At the r²SCAN+rVV10 level, cubic PbS2 (space group Pa-3, #205) shows a shear modulus of elasticity of 8.5 GPa, a Young's modulus E of 24.1 GPa, a lateral contraction ratio ν of 0.42, a D_calc of 5.52 g/cm^3, an inverse volume compressibility of 48.7 GPa and a universal elastic anisotropy (A_U) of 1.5.